Calculated properties

- trigonal Ba$_6$SbP$_5$ [P31m]: BLYP unit cell volume 452.8 Å³, number of atoms in the cell 12